Calculated properties

[DFT-r2SCAN] La2ScAu3Ga4 [No. 115]: electric field gradient Vzz at La = 8.95 ×10²¹ V/m², quadrupole asymmetry parameter for lanthanum = 0.73, absolute value of the nuclear quadrupole coupling constant of lanthanum = 44.6 MHz, highest La NQR frequency = 9.02 MHz, electric field gradient Vzz at Sc = -0.83 ×10²¹ V/m², quadrupole asymmetry parameter for scandium = 0.00
[DFT-r2SCAN] La3In3AlGe2 [No. 189]: electric field gradient Vzz at Ge = -12.5 ×10²¹ V/m², quadrupole asymmetry parameter for germanium = 0.00, absolute value of the nuclear quadrupole coupling constant of germanium = 59.2 MHz, highest Ge NQR frequency = 9.87 MHz
[DFT-r2SCAN] La12Ni6Ga [Im-3]: electric field gradient Vzz at La = -5.98 ×10²¹ V/m², quadrupole asymmetry parameter for lanthanum = 0.60, absolute value of the nuclear quadrupole coupling constant of lanthanum = 29.8 MHz, highest La NQR frequency = 6.14 MHz, electric field gradient Vzz at Ni = 6.83 ×10²¹ V/m², quadrupole asymmetry parameter for nickel = 0.50
[r2SCAN+rVV10] K2MgSnCl6 [No. 14]: electric field gradient Vzz at K = -0.83 ×10²¹ V/m², quadrupole asymmetry parameter for potassium = 0.21, absolute value of the nuclear quadrupole coupling constant of potassium = 1.21 MHz, highest K NQR frequency = 0.612 MHz, electric field gradient Vzz at Mg = 0.178 ×10²¹ V/m², quadrupole asymmetry parameter for magnesium = 0.90